DFT results

When ScN (Fm-3m) is measured, the smallest direct gap is 2.1 eV (rock-salt). With GW (G₀W₀@r2SCAN), we obtain for rock-salt scandium mononitride a calculated minimum direct band gap of 2.11 eV, a Z factor at the valence band edge of 0.75 and a quasiparticle renormalization factor Z at the CBM of 0.78.

With DFT-HSE06, we obtain for CoFe₃V₂(PO₄)₆ (P1, triclinic) a calculated minimum direct band gap of 2.75 eV.